Within DFT-r2SCAN, orthorhombic strontium hydride is found to have an electrons per atom (filled shells, H 1s) of 1.6 and a band centre from the valence band top (filled shells, H 1s) of -1.15 eV.
La2FeAl [Cm] was studied in DFT-r2SCAN, where its electrons per atom (filled shells, Al 3p) equals 2.1 and its band centre from the Fermi level (filled shells, Al 3p) equals -2.02 eV.